{"compound": "Li₄BiRhO₆", "space_group": "C2", "method": "r2SCAN meta-GGA", "vibrational free energy F_vib at T = 50 K [meV atom⁻¹]": 63, "vibrational free energy F_vib at T = 100 K [meV atom⁻¹]": 62, "vibrational free energy F_vib at T = 200 K [meV atom⁻¹]": 54, "vibrational free energy F_vib at T = 298 K [meV atom⁻¹]": 38, "vibrational free energy F_vib at T = 600 K [meV atom⁻¹]": -46, "vibrational free energy F_vib at T = 1000 K [meV atom⁻¹]": -215}
{"compound": "HfRhGe", "space_group": "Pnma", "method": "r2SCAN meta-GGA", "reflectance at 450 nm [%]": 47, "reflectance at 550 nm [%]": 50, "reflectance at 633 nm [%]": 53, "reflectance at 650 nm [%]": 54}
{"compound": "Ni2HfSnO6", "space_group": "R3", "method": "r2SCAN+U", "single-crystal elastic constant C11 [GPa]": 319, "single-crystal elastic constant C12 [GPa]": 147, "single-crystal elastic constant C13 [GPa]": 138, "single-crystal elastic constant C33 [GPa]": 281, "single-crystal elastic constant C44 [GPa]": 102, "single-crystal elastic constant C14 [GPa]": -6.3}
{"compound": "Ti2CrRh", "space_group": "Fm-3m", "system": "double counting: fixed, bands: r2scan, kelvin: 600", "method": "r2SCAN+DMFT at 600 K with a fixed double counting", "share of the density of states projected onto magnetic ions at the poorer gap edge in dynamical mean-field theory (0 if there is no gap or a wide band sets it) [%]": 0.00}
{"compound": "LiBa₄Y₂Cu₅O₁₄", "space_group": "Fmm2", "method": "r2SCAN meta-GGA", "Ba 5p electron count per atom (filled states)": 5.9, "Ba 5p-band center vs. E_F (occupied states) [eV]": -10.75, "Y 4d electron count per atom (filled states)": 1.2, "Y 4d-band center vs. E_F (occupied states) [eV]": -3.36, "Cu 3d electron count per atom (filled states)": 9.1, "Cu 3d-band center vs. E_F (occupied states) [eV]": -3.00}
{"compound": "CsKZn₂Sb₂", "space_group": "P3̄m1", "method": "DFT (PBEsol)", "compression modulus [GPa]": 27}
{"compound": "V6FePd", "space_group": "Pm-3", "method": "r2SCAN meta-GGA", "average Bader charge of V [e]": 0.54, "average Bader charge of Fe [e]": -1.35, "average Bader charge of Pd [e]": -1.89}
{"compound": "Y₃Co₂Ni", "space_group": "P4/mmm", "method": "r2SCAN meta-GGA", "unscreened Drude ħω_p [eV]": 4.43, "minimum Drude plasma frequency over polarization directions [eV]": 4.20, "lowest plasmon energy [eV]": 10.39, "solar energy absorption of an opaque layer [%]": 48, "visible transmittance T_vis at a film thickness of 10 nm [%]": 30, "hyperbolic spectral bandwidth Δ(ħω) [eV]": 0.00}
{"compound": "BaTe3", "space_group": "Cmcm", "method": "DFT-LDA", "Voigt–Reuss–Hill shear modulus [GPa]": 5.01, "VRH-averaged elastic modulus E [GPa]": 13.81, "isotropic Poisson ratio (VRH)": 0.378, "speed of sound (longitudinal, polycrystalline) [km/s]": 2.082, "S-wave velocity of the polycrystalline material [km/s]": 0.923, "θ_D from elastic constants [K]": 93.33}
{"compound": "CuAgHgSnS₄", "space_group": "I4̄", "system": "ε_biax = +1.5% in the (001) plane", "method": "r2SCAN meta-GGA", "remark": "without LO-TO splitting", "maximum zone-center phonon frequency (no LO-TO splitting) [cm^-1]": 328}
{"compound": "T′-La2CuO4", "space_group": "I4/mmm", "system": "+1% biaxial strain in the (001) plane", "method": "DFT (PBEsol)", "DOS within ~0.2 eV of E_F [states/eV per atom]": 0.150, "E(ε) − E(0) [meV atom⁻¹]": 2.833, "half-trace of the in-plane stress tensor (compression negative) [GPa]": 3.196}
{"compound": "Ba₃Fe₂PdO₉", "space_group": "P3̄m1", "method": "r2SCAN+U", "compression modulus [GPa]": 140}
{"compound": "La₂Ni₄In₃", "space_group": "Cmce", "method": "r2SCAN meta-GGA", "volume-normalized absorption cross section of a small nanosphere in water (400–700 nm) [μm²/μm³]": 15, "volume-normalized absorption cross section of a small nanosphere in water (700–1350 nm) [μm²/μm³]": 6.4}
{"compound": "Sr₂GeO₄", "space_group": "P2₁/c", "method": "r2SCAN meta-GGA", "pressure shift rate of the highest-frequency vibrational mode [cm-1/GPa]": 5.2, "mode gamma of the highest-energy phonon": 0.57, "lowest mode gamma of vibrations at 50 cm-1 or higher": 0.3, "modulus of volume elasticity [GPa]": 87}
{"compound": "CdAlSbSe", "space_group": "R3m", "system": "calculated at 300 K", "method": "r2SCAN+rVV10", "median free path of the heat carriers [nm]": 73, "median v_g of heat-carrying phonons [km/s]": 1.9, "median heat-carrier lifetime [ps]": 35}
{"compound": "CuCoF₅", "space_group": "Immm", "method": "r2SCAN+U", "E_form [eV per atom]": -1.93}
{"compound": "ZnGa2O4", "space_group": "Imma", "system": "interstitial O, in the growth that favours it most", "method": "r2SCAN with HSE06 band edges", "remark": "further charges may be stable", "formation energy ΔE_f with the Fermi level at the center of the bandgap [eV]": 3.65}
{"compound": "Fr₃ICl₂", "space_group": "P3̄m1", "method": "r2SCAN+rVV10", "hole effective mass in the ab plane [m0]": 5.0}
{"compound": "SrNiSi₃", "space_group": "I4mm", "method": "DFT (PBEsol)", "modulus of rigidity (G) [GPa]": 63, "E-modulus [GPa]": 156}
{"compound": "Zr₃Se₄", "space_group": "C2/m", "method": "PET-MAD-S 1.6 (machine-learned potential)", "atomic volume [Å³ per atom]": 23.0}
{"compound": "Y₂PtB₁₀", "space_group": "Pbam", "method": "r2SCAN meta-GGA", "lightness (L*)": 68, "CIE a*": -2, "b* value": 2, "CIELAB chroma": 3}
{"compound": "CsAu₃Ga₂", "space_group": "Pnma", "method": "r2SCAN meta-GGA", "reflectance at 450 nm [%]": 52, "reflectance at 550 nm [%]": 55, "reflectance at 633 nm [%]": 56, "reflectance at 650 nm [%]": 56}
{"compound": "Y₂(CN₂)₃", "space_group": "R3̄c", "system": "calculated at 300 K", "method": "r2SCAN meta-GGA", "isochoric heat capacity per unit volume [MJ/(m³ K)]": 1.68}
{"compound": "Sc₂AlF₉", "space_group": "P3̄m1", "method": "r2SCAN meta-GGA", "centre of the most intense infrared absorption band [cm^-1]": 579, "highest infrared intensity among the vibrational modes [km/mol]": 1471, "infrared intensity sum [km/mol]": 5728, "max. polar LO freq. [cm^-1]": 729}